formula; space group; method; remark; result
triclinic In5SnAs3Te; P1, no. 1; r2SCAN meta-GGA; -; "unit cell volume (10 atoms) 315.1 Å³; volume per atom 31.51 Å³"
trigonal TlMgPuCl6; P-31c, no. 163; r2SCAN+rVV10; -; "unit cell volume (18 atoms) 538.9 Å³; volume per atom 29.94 Å³"
tetragonal TaNb4MoPt2; P-4m2, no. 115; r2SCAN+rVV10; -; volume of the conventional unit cell (8 atoms) 134.6 Å³
KYO2; R-3m; r2SCAN+rVV10; -; cell volume V (hexagonal axes, Z = 3) 190.0 Å³
tetragonal Mg2VO4; I4_1/amd, no. 141; r2SCAN+U; -; "cell volume 288.7 Å³; number of atoms in the cell 28"
monoclinic K3TiS3; C2/m, no. 12; r2SCAN meta-GGA; -; cell volume (28 atoms) 810.3 Å³
orthorhombic Au2CdGeS4; Pmn2_1, no. 31; PET-MAD-S 1.6 (machine-learned potential); -; "volume of the conventional unit cell (Z = 2) 368.7 Å³; volume per atom 23.04 Å³"
orthorhombic AgAuCu12Ga2; Imm2, no. 44; DFT (PBEsol); -; "volume of the unit cell 398.3 Å³; number of formula units Z 2; volume per atom 12.45 Å³"
tetragonal Ta8AlGaGe2; P422, no. 89; HSE06 hybrid DFT; -; "volume of the conventional unit cell 201.3 Å³; number of atoms in the cell 12"
antiperovskite Mn3PtN; -; BEEF-vdW; not the ground state; conventional cell volume (Z = 1) 62.50 Å³
orthorhombic MoW2H3; Cmcm, no. 63; HSE06 hybrid DFT; -; "cell volume V 207.7 Å³; number of atoms in the cell 24"
trigonal InBPSb; P3m1, no. 156; DFT-LDA; -; "conventional cell volume 84.09 Å³; number of atoms in the cell 4"
trigonal LiLaTe2; P-3m1, no. 164; DFT (PBEsol); -; "conventional cell volume 121.0 Å³; number of atoms in the cell 4; volume per atom 30.25 Å³"
orthorhombic CsKAuBi; Ama2, no. 40; r2SCAN meta-GGA; -; "cell volume V 649.3 Å³; number of formula units Z 4"
tetragonal KLiI2; P4/mmm, no. 123; DFT (PBEsol); -; "cell volume V 143.3 Å³; number of formula units Z 1; volume per atom 35.82 Å³"
monoclinic Ta2VO3(AsO4)3; Cc, no. 9; r2SCAN+D4; -; "conventional cell volume 1086 Å³; number of atoms in the cell 84"